{"compound": "Hg₂Mg₂TeSe₃", "space_group": "Cm", "method": "optB86b-vdW", "remark": "doubtful: it includes the strain energy of another functional's geometry", "formation energy [eV per atom]": -0.62}
{"compound": "Al₂ZnAu₂CuSc₂", "space_group": "P4̄m2", "method": "DFT-r2SCAN", "electrons per atom (filled shells, Sc 3d)": 2.1, "band centre from the Fermi level (filled shells, Sc 3d) [eV]": -2.54, "electrons per atom (filled shells, Cu 3d)": 9.7, "band centre from the Fermi level (filled shells, Cu 3d) [eV]": -3.28, "electrons per atom (filled shells, Au 5d)": 9.5, "band centre from the Fermi level (filled shells, Au 5d) [eV]": -5.70}
{"compound": "AlAgRb₂Sb₂", "space_group": "Ibam", "method": "r2SCAN+rVV10", "formation energy [eV per atom]": -0.41}
{"compound": "(101)-oriented PtSi₃P₂ surface", "space_group": "P1", "method": "DFT-r2SCAN", "remark": "may be polar", "surface energy [J/m²]": 1.46}
{"compound": "IrMnAc₂O₈", "space_group": "P1̄", "method": "r2SCAN+U shifted to the HSE06 gap", "calculated onset above band gap [eV]": 0.03, "onset of direct absorption at 10 per μm [eV]": 1.94, "efficiency of an ideal solar cell 0.5 μm thick by direct absorption [%]": 32.2}
{"compound": "AgTe₃I", "space_group": "Pmna", "method": "r2SCAN+rVV10", "mean Bader charge (Ag) [e]": 0.24, "mean Bader charge (Te) [e]": 0.07, "mean Bader charge (I) [e]": -0.45}
{"compound": "TiF", "space_group": "R-3m", "system": "at 1.5 GPa", "method": "HSE06+D3(BJ)", "lowest optical phonon at the zone centre (negative if imaginary) [cm⁻¹]": 174.9}
{"compound": "FeLaSi", "space_group": "Pnma", "method": "DFT-r2SCAN", "net magnetic moment [μB per atom]": 0.00}
{"compound": "Li3InBr6", "space_group": "C2/c", "method": "r2SCAN+rVV10 shifted to the HSE06 gap", "refractive index at 589 nm (at 5° from c)": 1.95, "refractive index at 589 nm (nearly perpendicular to the bc plane)": 1.96, "refractive index at 589 nm (along b)": 1.97}
{"compound": "β-Ga₂O₃", "space_group": "C2/m", "system": "Ga vacancy defect next to a Sn-on-Ga substitution", "method": "DFT-HSE06", "remark": "Sn_Ga–v_Ga can rearrange into a lower defect; v_Ga can rearrange into a lower defect", "binding energy (positive if they attract) (Sn_Ga(+1) + v_Ga(-1) → Sn_Ga–v_Ga(0)) [eV]": 0.84, "binding energy (positive if they attract) (Sn_Ga(+1) + v_Ga(-3) → Sn_Ga–v_Ga(-2)) [eV]": 1.54}
{"compound": "Cd₂BiSbO₆", "space_group": "R3", "method": "DFT-r2SCAN", "electron density of states mass [m_e]": 0.72, "effective density of conduction states at 300 K [per cm³]": 1.5e+19, "distance to the next conduction band [eV]": 2.15, "hole mass [m_e]": 2.1, "hole density of states mass [m_e]": 4.9, "effective density of valence states at 300 K [per cm³]": 2.8e+20}
{"compound": "B3 BeS", "system": "Cl-on-S substitution", "method": "DFT-HSE06", "transition level above valence band (+1/0) [eV]": 3.99, "transition level below conduction band (+1/0) [eV]": 0.10, "transition level above valence band (0/-1) [eV]": 4.04, "transition level below conduction band (0/-1) [eV]": 0.05}
{"compound": "beta-AuSe", "space_group": "C2/m", "system": "holes", "method": "HSE06 + spin-orbit coupling", "highest power factor over relaxation time (300 K) [×10¹⁰ W/(m K² s)]": 10, "highest power factor over relaxation time (600 K) [×10¹⁰ W/(m K² s)]": 29, "highest power factor over relaxation time (900 K) [×10¹⁰ W/(m K² s)]": 48}
{"compound": "AuGaSe2", "space_group": "P1", "method": "rVV10", "hole mass (harmonic mean over directions) [m_e]": 0.610, "shear modulus (Hill average) [GPa]": 11.13, "Young's modulus (Hill average) [GPa]": 29.15, "Poisson's ratio (Hill average)": 0.309}
{"compound": "IrAlO4", "space_group": "Cmmm", "method": "SevenNet-l3i5 (machine-learned potential)", "remark": "without LO-TO splitting", "highest zone-center phonon frequency [cm⁻¹]": 779}
{"compound": "Au₂Pd₁₅Sr₂", "space_group": "R3̄m", "method": "DFT-r2SCAN", "width of hyperbolic range [eV]": 0.00, "mean interband ε2 from 800 to 2500 nm": 43}
{"compound": "Pd₂SrBa₄", "space_group": "Ima2", "method": "DFT-r2SCAN", "field gradient Vzz (Sr) [×10²¹ V/m²]": 3.94, "field gradient's asymmetry (Sr)": 0.10, "quadrupole coupling size (Sr) [MHz]": 29.0, "highest NQR line (Sr) [MHz]": 4.83}
{"compound": "C₂H₁₂F₅N₆Sb", "space_group": "C2/m", "system": "121Sb Mössbauer spectrum", "method": "r2SCAN+rVV10", "isomer shift against InSb (Sb) [mm/s]": -4.78, "quadrupole coupling (Sb) [mm/s]": 15.58, "field gradient Vzz (Sb) [×10²¹ V/m²]": -35.5, "field gradient's asymmetry (Sb)": 0.04}
{"compound": "W(111) (Pm3̄n) on LaB₆(111) (Pm3̄m)", "method": "r2SCAN+rVV10", "work of separation [J/m²]": 3.27, "shortest distance across [Å]": 2.13, "contact potential [eV]": 0.74}
{"compound": "LaCo2AlO5", "space_group": "C2/c", "method": "r2SCAN+U", "density [g/cm³]": 6.27}
{"compound": "In₄MgCuS₈", "space_group": "R3m", "method": "DFT-r2SCAN", "nearest neighbours (Cu–S) [Å]": 2.33, "nearest neighbours (In–S) [Å]": 2.46, "nearest neighbours (Mg–S) [Å]": 2.58}
{"compound": "ErSrIO₆", "space_group": "P3̄1c", "method": "r2SCAN shifted to the HSE06 gap", "refractive index at long wavelengths": 1.77, "electronic permittivity": 3.14, "refractive index at 589 nm": 1.80, "birefringence at long wavelengths": 0.067, "birefringence at 589 nm": 0.071, "Abbe number": 46}
{"compound": "LiO2", "space_group": "Immm", "method": "DFT-r2SCAN", "resistivity at 300 K [μΩ cm]": 62.0}
{"compound": "(101̄0)-oriented Cu₂Ni₃Y surface", "space_group": "P6/mmm", "system": "without spin polarization", "method": "DFT-r2SCAN", "surface energy [J/m²]": 1.90}